Simulation summary

Within SevenNet-0 (machine-learned potential), CsLaTi2O6 in No. 123 is found to have a cell volume of 128.2 Å³, a number of atoms in the cell of 10 and a volume per atom of 12.82 Å³.

Within PBE+D3(BJ), BiSbTe2 in No. 156 is found to have a cell volume (12 atoms) of 388.8 Å³.